Simulation summary

crystal & symmetry & case & method & remark & defect formation energy E^f for a mid-gap Fermi level [eV] \\
\hline
magnesium beryllium sulfide (MgBe2S3) & Cc & Al substituting for Mg, optimal growth conditions for forming the defect & r2SCAN with HSE06 band edges & further charges may be stable & -0.58 \\
LiCl·H2O & Cmcm & N on O's site, in the growth that favours it most & r2SCAN with HSE06 band edges & further charges may be stable & 3.39 \\
Ba2WO3F4 & Cc & F on O's site, site 4a at 0.06 0.41 0.18, in the growth that favours it most & r2SCAN with HSE06 band edges & - & -0.98 \\
MgP2Si & Pna21 & O substituting for P, 4a site (0.05, 0.61, 0.36), most favorable growth conditions for the defect & r2SCAN with HSE06 band edges & - & 2.06 \\
FeGa3 & P42/mnm & Sn on Ga's site, site 8j at 0.34 0.34 0.26, in the growth that favours it most & r2SCAN with HSE06 band edges & - & 0.43 \\
Mg6GeO8 & Fm-3m & interstitial H, in the growth that favours it most & r2SCAN with HSE06 band edges & further charges may be stable & 0.81 \\
CHo2N6Si4 & P21/c & vanadium substituting for Ho, 4e site at (0.16, 0.09, 0.42), most favorable growth conditions for the defect & r2SCAN with HSE06 band edges & - & 2.10 \\
Ba6S2SeTe3 & C2/m & Ba monovacancy, Wyckoff site 8j, x = 0.25, y = 0.33, z = 0.73, optimal growth conditions for forming the defect & r2SCAN+rVV10 with HSE06 band edges & - & 1.33 \\
barium scandium aluminum oxide (Ba6Sc2Al4O15) & P2/c & F substituting for O, 4g site at (0.32, 0.18, 0.69), under growth conditions most favorable to the defect & r2SCAN with HSE06 band edges & further charges may be stable & -0.83 \\
calcium aluminum phosphide (Ca3Al2P4) & C2/c & Al self-interstitial, optimal growth conditions for forming the defect & r2SCAN with HSE06 band edges & - & 2.25 \\
monoclinic LaO4Ta & P21/c & O monovacancy, 4e site at (0.16, -0.01, 0.14), most favorable growth conditions for the defect & r2SCAN with HSE06 band edges & further charges may be stable & -1.46 \\
barium strontium titanium oxide (BaSr3Ti4O12) & I4mm & O monovacancy, 8c site (0.25, 0.25, 0.51), most favorable growth conditions for this defect & r2SCAN with HSE06 band edges & further charges may be stable; By its imaginary polar vibration the perfect crystal would distort at 0 K, and these numbers are for the undistorted form & -2.87 \\
yttrium gallium sulfide (Y3GaS6) & Cmc21 & Mg substituting for Y, 8b lattice site, (x, y, z) = (0.18, 0.4, 0.09), growth limit where this defect forms most easily & r2SCAN with HSE06 band edges & - & 0.45 \\
Mg2CdSe3 & Cc & Mg on Cd's site, in the growth that favours it most & r2SCAN+rVV10 with HSE06 band edges & - & 0.03 \\
copper indium hafnium sulfide (CuInHfS4) & Imma & In monovacancy, optimal growth conditions for forming the defect & r2SCAN with HSE06 band edges & further charges may be stable & 2.06 \\
InAl2P3 & Cc & Si on Al's site, site 4a at 0.0 0.42 1, in the growth that favours it most & r2SCAN with HSE06 band edges & - & 0.01 \\
cubic double perovskite AlNbO6Sr2 & - & N substituting for O, optimal growth conditions for forming the defect & r2SCAN with HSE06 band edges & - & 1.48 \\
1T-HfS2 & P-3m1 & F substituting for S, optimal growth conditions for forming the defect & r2SCAN+rVV10 with HSE06 band edges & further charges may be stable & 0.27 \\
AsBa2BrSe3 & Pnma & La substituting for Ba, 4c site (0.16, 0.25, 0.69), most favorable growth conditions for this defect & r2SCAN+rVV10 with HSE06 band edges & - & 0.77 \\
Ruddlesden-Popper O4Sr2Ti & I4/mmm & Ti self-interstitial, optimal growth conditions for forming the defect & r2SCAN with HSE06 band edges & further charges may be stable & -3.75 \\
silver gold oxide (AgAuO2) & P21/c & Ag-on-Au antisite defect, assuming phase equilibrium with the bulk decomposition products & r2SCAN with HSE06 band edges & further charges may be stable & 0.17 \\
orthorhombic perovskite AlO3Sc & - & Cr substituting for Sc, optimal growth conditions for forming the defect & r2SCAN with HSE06 band edges & - & 0.96 \\
Sr2InNbO6 & P21/c & In vacancy, in the growth that favours it most & r2SCAN with HSE06 band edges & - & 1.16 \\
high-temperature monoclinic BiO4P & - & N substituting for O, 2e site at (0.76, 0.25, 0.32), most favorable growth conditions for the defect & r2SCAN with HSE06 band edges & - & 1.65 \\
Ca2PtSnO6 & P21/c & interstitial O, in the growth that favours it most & r2SCAN with HSE06 band edges & further charges may be stable & 2.96 \\
IrSbTe & P213 & Br substituting for Te, optimal growth conditions for forming the defect & r2SCAN with HSE06 band edges & further charges may be stable & 1.24 \\
Cu2GeMgTe4 & I-42m & Te monovacancy, optimal growth conditions for forming the defect & r2SCAN+rVV10 with HSE06 band edges & further charges may be stable & 1.93 \\
Ru2HfSi & Fm-3m & Ru vacancy, in the growth that favours it most & r2SCAN with HSE06 band edges & further charges may be stable & 0.08 \\
gold niobium telluride (Au3NbTe4) & P-43m & Nb self-interstitial, optimal growth conditions for forming the defect & r2SCAN+rVV10 with HSE06 band edges & - & 3.27 \\
ordered In0.125Ga0.875As & F-43m & Pr substituting for In, optimal growth conditions for forming the defect & r2SCAN with HSE06 band edges & - & 2.68 \\
monoclinic NaS2Sb & C2/c & Sb monovacancy, optimal growth conditions for forming the defect & r2SCAN with HSE06 band edges & further charges may be stable & -0.18 \\
N2SiSr & P21/c & Sr self-interstitial, optimal growth conditions for forming the defect & r2SCAN with HSE06 band edges & further charges may be stable & 4.84 \\